{"formula": "orthorhombic Sc4SnGeN", "sg": "No. 63", "xc": "DFT (PBEsol)", "volume of the unit cell (Z = 4) [Å³]": 528.2}
{"formula": "tetragonal SrHfBi4Sb2", "sg": "No. 115", "xc": "DFT (PBEsol)", "volume of the unit cell (8 atoms) [Å³]": 225.9}
{"formula": "triclinic K2BrCl8", "sg": "No. 2", "xc": "r²SCAN+rVV10", "conventional cell volume (Z = 1) [Å³]": 321.0}
{"formula": "monoclinic MoFeAl6", "sg": "No. 12", "xc": "DFT (PBEsol)", "unit cell volume [Å³]": 227.1, "number of atoms in the cell": 16}
{"formula": "Ta3Ga3B", "sg": "Imm2", "xc": "GAM", "cell volume [Å³]": 204.7, "number of formula units Z": 2}
{"formula": "monoclinic AgZrPO5", "sg": "No. 15", "xc": "SevenNet-l3i5 (machine-learned potential)", "unit cell volume (32 atoms) [Å³]": 443.2}
{"formula": "Mg2Au", "sg": "Pnma", "xc": "r2SCAN meta-GGA", "unit cell volume [Å³]": 227.9, "number of formula units Z": 4, "volume per atom [Å³]": 18.99}
{"formula": "YSbTe", "sg": "P4/nmm", "xc": "r2SCAN meta-GGA", "cell volume [Å³]": 169.9, "number of formula units Z": 2}
{"formula": "monoclinic KRh2GeO6", "sg": "No. 11", "xc": "r2SCAN meta-GGA", "unit cell volume (Z = 2) [Å³]": 292.0}
{"formula": "trigonal NbMoBe4", "sg": "No. 164", "xc": "r2SCAN meta-GGA", "cell volume (Z = 2) [Å³]": 131.6}
{"formula": "tetragonal ZrPt3", "sg": "No. 139", "xc": "DFT-LDA", "unit cell volume [Å³]": 125.5, "number of formula units Z": 2}
{"formula": "rhombohedral Pr4N3", "sg": "No. 166", "xc": "r2SCAN meta-GGA", "unit-cell volume (hexagonal axes) [Å³]": 440.6, "number of atoms in the cell": 21}
{"formula": "rhombohedral MnBi2S4", "sg": "No. 166", "xc": "vdW-DF2", "conventional cell volume (hexagonal axes) [Å³]": 548.4, "number of atoms in the cell": 21}
{"formula": "orthorhombic CaIrSi", "sg": "No. 62", "xc": "r2SCAN meta-GGA", "cell volume [Å³]": 213.5, "number of atoms in the cell": 12}
{"formula": "orthorhombic TaIr5", "sg": "No. 65", "xc": "DFT (PBEsol)", "cell volume [Å³]": 173.8, "number of atoms in the cell": 12}
{"formula": "VHfTaC3", "sg": "Imm2", "xc": "PET-OMAD-S (machine-learned potential)", "unit cell volume (Z = 2) [Å³]": 128.0}
{"formula": "tetragonal Ta4Pb", "sg": "No. 129", "xc": "r2SCAN meta-GGA", "volume of the unit cell [Å³]": 206.7, "number of atoms in the cell": 10}
{"formula": "orthorhombic ordered Ba0.75Ca0.25Tb2PdO5", "sg": "No. 43", "xc": "r2SCAN meta-GGA", "conventional cell volume (288 atoms) [Å³]": 3997, "volume per atom [Å³]": 13.88}
{"formula": "rhombohedral LiBiO3 (lithium bismuthate)", "sg": "No. 167", "xc": "r2SCAN meta-GGA", "volume of the conventional unit cell (hexagonal axes) [Å³]": 361.2, "number of formula units Z": 6, "volume per atom [Å³]": 12.04}
{"formula": "orthorhombic ordered Mg0.25Hg0.75Te", "sg": "No. 38", "xc": "BEEF-vdW", "unit cell volume (16 atoms) [Å³]": 599.0}
{"formula": "monoclinic ScInSb2Se2Te4", "sg": "No. 6", "xc": "DFT-LDA", "unit cell volume [Å³]": 282.2, "number of atoms in the cell": 10, "volume per atom [Å³]": 28.22}
{"formula": "tetragonal CaNdTl2", "sg": "No. 123", "xc": "BEEF-vdW", "conventional cell volume [Å³]": 122.7, "number of atoms in the cell": 4}
{"formula": "trigonal HfSnSe2Te2", "sg": "No. 164", "xc": "r²SCAN+D3(BJ)", "volume of the unit cell (6 atoms) [Å³]": 170.1}
{"formula": "cubic K4Br3Cl", "sg": "No. 229", "xc": "r2SCAN meta-GGA", "cell volume V [Å³]": 485.4, "number of formula units Z": 2}
{"formula": "CaVO2", "sg": "R-3m", "xc": "DFT (PBEsol)", "remark": "not the ground state", "volume of the conventional unit cell (hexagonal axes, 12 atoms) [Å³]": 133.4, "volume per atom [Å³]": 11.11}
{"formula": "orthorhombic ScPb2NbO6", "sg": "No. 25", "xc": "DFT (PBE)", "cell volume (10 atoms) [Å³]": 145.2, "volume per atom [Å³]": 14.52}
{"formula": "tetragonal ZnInGaSe4", "sg": "No. 82", "xc": "r2SCAN meta-GGA", "cell volume (Z = 2) [Å³]": 360.2}
{"formula": "cubic potassium bismuthide", "xc": "DFT (PBEsol)", "conventional cell volume [Å³]": 625.1, "number of atoms in the cell": 16, "volume per atom [Å³]": 39.07}
{"formula": "tetragonal ZnAu2O4", "sg": "No. 141", "xc": "r2SCAN meta-GGA", "cell volume [Å³]": 396.8, "number of formula units Z": 4}
{"formula": "monoclinic Ag2PdPt3S8", "sg": "No. 10", "xc": "r2SCAN meta-GGA", "volume of the conventional unit cell (14 atoms) [Å³]": 271.9}
{"formula": "orthorhombic Mg2GaSi", "sg": "No. 38", "xc": "r2SCAN meta-GGA", "volume of the unit cell (Z = 2) [Å³]": 153.4}
{"formula": "ideal β-cristobalite germanium dioxide", "xc": "rigid-ion Morse (force field)", "cell volume [Å³]": 499.2, "number of atoms in the cell": 24}